Simulation summary

At the GGA-PBEsol level, Sb substituting for Sn in Mg2CoSn (P63/mmc) (1 in 8) shows a ΔE_sub of -0.4 eV.

According to PET-OMAD-S (machine-learned potential), arsenic substituting for magnesium in hexagonal magnesium diboride (1 out of 18) has a ΔE_sub of 2.1 eV.

At the r²SCAN level, In substituting for Ir in MoIr3 (P63/mmc) (1 in 18) shows a ΔE_sub of 1.7 eV.

According to PET-OMAD-S (machine-learned potential), antimony substituting for silicon in BaAu2SiSe4 (I222, #23) (1 out of 4) has a ΔE_sub of 1.5 eV.

At the r²SCAN level, Nb substituting for Ti in Mg2TiO4 (Pbam) (1 in 4) shows a ΔE_sub of 1.9 eV.

At the SevenNet-l3i5 (machine-learned potential) level, selenium substituting for oxygen in calcium copper oxide CaCuO2 (P4/mmm, #123) (1 out of 16) (remark: doubtful) shows a ΔE_sub of 3.8 eV.

According to HSE, manganese substituting for chromium in intermetallic TiCr2 (Fd-3m, #227) (1 out of 16) has a ΔE_sub of 0.4 eV.

According to r²SCAN, antimony substituting for silicon (3-fold site) in lanthanum copper silicide La2CuSi2 (C2/m, #12) (1 out of 12) has a ΔE_sub of -0.3 eV.

At the GGA-PBEsol level, Mn substituting for Co in CoPtNi2Al4 (P4mm) (1 in 4) shows a ΔE_sub of 0.6 eV.

According to PET-OMat-S+D3(BJ) (machine-learned potential), lead substituting for aluminum (next to 2 As and 2 P) in Ga4Al2P3As3 (Pm, #6) (1 out of 4) has a ΔE_sub of 2.0 eV.

According to HSE, indium substituting for mercury (4-fold site) in intermetallic Cs5Hg19 (I4/m, #87) (1 out of 19) (remark: doubtful: it includes the strain energy of another functional's geometry) has a ΔE_sub of 0.4 eV.

At the GGA-PBEsol level, zinc substituting for aluminum (next to 2 N) in Al3NP2 (Imm2, #44) (1 out of 27) shows a ΔE_sub of 1.3 eV.

According to r²SCAN+SOC, hafnium substituting for scandium (14-fold site) in intermetallic Sc2Pd (Fd-3m, #227) (1 out of 16) has a ΔE_sub of 0.4 eV.

According to LDA, antimony substituting for sulfur (site 7 of 10) in hafnium zirconium niobium sulfide HfZr3NbS10 (P3m1, #156) (1 out of 30) (remark: doubtful: it includes the strain energy of another functional's geometry) has a ΔE_sub of 3.3 eV.

At the HSE level, tin substituting for aluminum (next to 7 Ag and 5 Al) in intermetallic Ag5Al7 (P2/m, #10) (1 out of 14) shows a ΔE_sub of 0.5 eV.

At the GGA-PBEsol level, manganese substituting for nickel (next to 12 Ni) in intermetallic Ni3Fe (P4/mmm, #123) (1 out of 24) shows a ΔE_sub of -0.2 eV.

At the HSE level, Cl substituting for Ge (site 2 of 2) in 4H-Ge (P63/mmc) (1 in 72) (remark: doubtful: it includes the strain energy of another functional's geometry) shows a ΔE_sub of 2.4 eV.

According to PET-OMat-S (machine-learned potential), cobalt substituting for nickel (next to 2 Ag, 4 Cu, 4 Ni and 2 Sn) in intermetallic Ni8AgCu4Sn3 (Pmmm, #47) (1 out of 16) has a ΔE_sub of 0.6 eV.